We ran r2SCAN + spin-orbit coupling on BiAg3S3 in R3c and found that its valence spin splitting is 0.00 meV, its valence spin splitting coefficient α is 0.08 eV Å and its conduction spin splitting is 390 meV.